## monoclinic AsBiO3 (space group #14)
r²SCAN+rVV10 and r²SCAN results
Fröhlich coupling constant α for electrons: 2.02
electron polaron binding energy E_p: 93 meV
electron polaron effective mass: 0.86 m_0
Fröhlich polaron coupling constant for holes: 3.29
E_bind of the hole polaron: 154 meV
hole polaron effective mass: 3.2 m_0

## tetragonal BaNNbO2 (space group #99)
r²SCAN results
Fröhlich coupling constant α for electrons: 1.90
electron polaron binding energy E_p: 130 meV
electron polaron effective mass: 0.96 m_0
effective LO phonon energy ħω_LO: 68 meV

## triclinic Cl2O3RbSeY (space group #2)
r²SCAN results
Fröhlich coupling constant α for electrons: 16.1
Fröhlich polaron coupling constant for holes: 12.8
effective LO phonon energy ħω_LO: 32 meV

## CaGeN2 (space group I-42d)
r²SCAN results
Fröhlich coupling constant α for electrons: 1.05
electron polaron binding energy E_p: 68 meV
electron polaron effective mass: 0.39 m_0
Fröhlich polaron coupling constant for holes: 1.83
E_bind of the hole polaron: 124 meV
hole polaron effective mass: 1.5 m_0

## orthorhombic N5NbSr2W (space group #36)
r²SCAN results
Fröhlich coupling constant α for electrons: 2.53
electron polaron binding energy E_p: 135 meV
electron polaron effective mass: 2.8 m_0
Fröhlich polaron coupling constant for holes: 2.55
E_bind of the hole polaron: 136 meV
hole polaron effective mass: 2.8 m_0

## monoclinic BiCaCuS3 (space group #11)
r²SCAN results
Fröhlich coupling constant α for electrons: 1.74
electron polaron binding energy E_p: 57 meV
electron polaron effective mass: 0.91 m_0
Fröhlich polaron coupling constant for holes: 3.58
E_bind of the hole polaron: 122 meV
effective LO phonon energy ħω_LO: 32 meV

## rhombohedral Al2BaO7Sb2 (space group #155)
r²SCAN results
Fröhlich coupling constant α for electrons: 4.03
electron polaron binding energy E_p: 174 meV
Fröhlich polaron coupling constant for holes: 5.20
E_bind of the hole polaron: 233 meV
effective LO phonon energy ħω_LO: 41 meV

## tetradymite (Bi2Te2S) (space group R-3m)
r²SCAN+rVV10 and r²SCAN results
Fröhlich coupling constant α for electrons: 0.328
electron polaron binding energy E_p: 6.8 meV
electron polaron effective mass: 0.12 m_0
Fröhlich polaron coupling constant for holes: 0.458
E_bind of the hole polaron: 9.5 meV
hole polaron effective mass: 0.24 m_0

## Ag2CdGeTe2Se2 (space group C2)
r²SCAN+rVV10 and r²SCAN results
Fröhlich coupling constant α for electrons: 0.160
electron polaron binding energy E_p: 2.9 meV
electron polaron effective mass: 0.073 m_0
effective LO phonon energy ħω_LO: 18 meV

## GeAs4S8 (space group F-43m)
r²SCAN results
Fröhlich coupling constant α for electrons: 0.801
electron polaron binding energy E_p: 22 meV
electron polaron effective mass: 0.33 m_0
Fröhlich polaron coupling constant for holes: 1.30
E_bind of the hole polaron: 36 meV
hole polaron effective mass: 0.93 m_0

## monoclinic CaMoO4 (calcium molybdate) (space group #12)
r²SCAN results
Fröhlich coupling constant α for electrons: 4.74
electron polaron binding energy E_p: 288 meV
electron polaron effective mass: 8.3 m_0
Fröhlich polaron coupling constant for holes: 12.8
effective LO phonon energy ħω_LO: 57 meV

## tetragonal BaCa2OSb2Sr (space group #107)
r²SCAN+rVV10 and r²SCAN results
Fröhlich coupling constant α for electrons: 0.828
electron polaron binding energy E_p: 22 meV
electron polaron effective mass: 0.24 m_0
Fröhlich polaron coupling constant for holes: 1.08
E_bind of the hole polaron: 29 meV

## triclinic La3O9Re2 (space group #2)
r²SCAN results
Fröhlich coupling constant α for electrons: 4.53
electron polaron binding energy E_p: 245 meV
effective LO phonon energy ħω_LO: 51 meV

## rhombohedral Sb2S3 (antimony trisulfide) (space group #166)
r²SCAN+rVV10 and r²SCAN results
Fröhlich coupling constant α for electrons: 0.650
electron polaron binding energy E_p: 18 meV
electron polaron effective mass: 0.25 m_0
Fröhlich polaron coupling constant for holes: 0.972
E_bind of the hole polaron: 28 meV
hole polaron effective mass: 0.75 m_0

## rhombohedral InO6SbZn2 (space group #146)
r²SCAN results
Fröhlich coupling constant α for electrons: 1.23
electron polaron binding energy E_p: 76 meV
electron polaron effective mass: 0.29 m_0
Fröhlich polaron coupling constant for holes: 5.52
effective LO phonon energy ħω_LO: 61 meV

## orthorhombic Bi2CuKS4 (space group #36)
r²SCAN results
Fröhlich coupling constant α for electrons: 1.34
electron polaron binding energy E_p: 35 meV
electron polaron effective mass: 0.49 m_0

## SrCrO4 (space group I41/a)
r²SCAN results
Fröhlich coupling constant α for electrons: 5.68
Fröhlich polaron coupling constant for holes: 6.58
effective LO phonon energy ħω_LO: 40 meV

## Ba2LaGaS5 (space group P-1)
r²SCAN+rVV10 and r²SCAN results
Fröhlich coupling constant α for electrons: 2.20
electron polaron binding energy E_p: 69 meV
electron polaron effective mass: 1.1 m_0
Fröhlich polaron coupling constant for holes: 3.09
E_bind of the hole polaron: 99 meV
effective LO phonon energy ħω_LO: 31 meV

## trigonal As2O6Tl (space group #162)
r²SCAN results
Fröhlich coupling constant α for electrons: 1.64
electron polaron binding energy E_p: 77 meV
electron polaron effective mass: 0.39 m_0
Fröhlich polaron coupling constant for holes: 3.84
E_bind of the hole polaron: 190 meV
effective LO phonon energy ħω_LO: 45 meV

## monoclinic LiDyP4O12 (lithium dysprosium tetraphosphate) (space group #15)
r²SCAN results
Fröhlich coupling constant α for electrons: 2.44
electron polaron binding energy E_p: 172 meV
electron polaron effective mass: 0.86 m_0
Fröhlich polaron coupling constant for holes: 12.5
effective LO phonon energy ħω_LO: 68 meV

## monoclinic Ba3P3Sn (space group #14)
r²SCAN+rVV10 and r²SCAN results
Fröhlich coupling constant α for electrons: 1.48
electron polaron binding energy E_p: 35 meV
electron polaron effective mass: 0.94 m_0
Fröhlich polaron coupling constant for holes: 1.31
E_bind of the hole polaron: 31 meV
hole polaron effective mass: 0.67 m_0

## orthorhombic Mg3(BO3)2 (magnesium orthoborate) (space group #58)
r²SCAN results
Fröhlich coupling constant α for electrons: 1.94
electron polaron binding energy E_p: 174 meV
electron polaron effective mass: 0.66 m_0
Fröhlich polaron coupling constant for holes: 6.46
effective LO phonon energy ħω_LO: 87 meV

## Bi3AuO6 (space group P2/m)
r²SCAN results
Fröhlich coupling constant α for electrons: 3.16
electron polaron binding energy E_p: 116 meV
electron polaron effective mass: 2.4 m_0
effective LO phonon energy ħω_LO: 35 meV

## trigonal Ca2S3Sn (space group #164)
r²SCAN results
Fröhlich coupling constant α for electrons: 1.87
electron polaron binding energy E_p: 53 meV
electron polaron effective mass: 0.55 m_0
Fröhlich polaron coupling constant for holes: 2.12
E_bind of the hole polaron: 60 meV
hole polaron effective mass: 0.73 m_0

## Ba2BiScO6 (space group Fm-3m)
r²SCAN results
Fröhlich coupling constant α for electrons: 2.05
electron polaron binding energy E_p: 125 meV
electron polaron effective mass: 0.81 m_0
Fröhlich polaron coupling constant for holes: 3.66
E_bind of the hole polaron: 228 meV
hole polaron effective mass: 4.5 m_0

## CdAlSbS (space group R3m)
r²SCAN+rVV10 and r²SCAN results
Fröhlich coupling constant α for electrons: 0.326
electron polaron binding energy E_p: 10 meV
electron polaron effective mass: 0.17 m_0
Fröhlich polaron coupling constant for holes: 0.530
E_bind of the hole polaron: 17 meV
hole polaron effective mass: 0.50 m_0

## tetragonal Ca2OP2Sr2 (space group #139)
r²SCAN results
Fröhlich coupling constant α for electrons: 1.16
electron polaron binding energy E_p: 45 meV
electron polaron effective mass: 0.37 m_0

## monoclinic BaSe2 (barium diselenide) (space group #15)
r²SCAN+rVV10 and r²SCAN results
Fröhlich coupling constant α for electrons: 1.18
electron polaron binding energy E_p: 20 meV
electron polaron effective mass: 0.33 m_0
Fröhlich polaron coupling constant for holes: 2.77
E_bind of the hole polaron: 47 meV
hole polaron effective mass: 2.9 m_0

## rhombohedral ordered BaSe0.5S0.5 (space group #166)
r²SCAN+rVV10 and r²SCAN results
Fröhlich coupling constant α for electrons: 2.09
electron polaron binding energy E_p: 57 meV
electron polaron effective mass: 0.67 m_0
Fröhlich polaron coupling constant for holes: 2.80
E_bind of the hole polaron: 77 meV
hole polaron effective mass: 1.6 m_0

## orthorhombic AgCaSeTe2Y (space group #63)
r²SCAN+rVV10 and r²SCAN results
Fröhlich coupling constant α for electrons: 1.34
electron polaron binding energy E_p: 32 meV
electron polaron effective mass: 0.83 m_0
Fröhlich polaron coupling constant for holes: 1.12
E_bind of the hole polaron: 26 meV
hole polaron effective mass: 0.58 m_0

## rhombohedral Bi2MgTe4 (space group #166)
r²SCAN+rVV10 and r²SCAN results
Fröhlich coupling constant α for electrons: 0.664
electron polaron binding energy E_p: 12 meV
electron polaron effective mass: 0.29 m_0
Fröhlich polaron coupling constant for holes: 1.06
E_bind of the hole polaron: 19 meV
hole polaron effective mass: 0.81 m_0

## orthorhombic AgK2P (space group #63)
r²SCAN+rVV10 and r²SCAN results
Fröhlich coupling constant α for electrons: 1.21
electron polaron binding energy E_p: 28 meV
electron polaron effective mass: 0.49 m_0
Fröhlich polaron coupling constant for holes: 2.62
E_bind of the hole polaron: 60 meV
hole polaron effective mass: 3.6 m_0